DFT results

Within r2SCAN, Fe₂Pd₈Te in C2/m is found to have a N(EF) with SOC of 0.61 per eV per atom.

Hf₂CrMn₃ in R-3m was studied in r2SCAN, where its N(EF) with SOC equals 0.57 per eV per atom and its cohesive energy Ec including the spin-orbit interaction equals 4.35 eV/atom.

YAgAu in I4mm was studied in r2SCAN, where its N(EF) with SOC equals 0.36 per eV per atom.

Within r2SCAN, PdCuAgAu in P4mm is found to have a N(EF) with SOC of 0.28 per eV per atom.

Within r²SCAN+U, Cu2MnSbO4 in P-3m1 is found to have a N(EF) with SOC of 0.27 per eV per atom.

Within r²SCAN+rVV10, Ag₂ScSn₃Te₆ in C2/m is found to have a N(EF) with SOC of 0.25 per eV per atom.

Within r2SCAN, YbFeGe in C2/m is found to have a N(EF) with SOC of 2.08 per eV per atom.

Within r2SCAN, Zr4SnSb7 in Pm is found to have a N(EF) with SOC of 0.27 per eV per atom.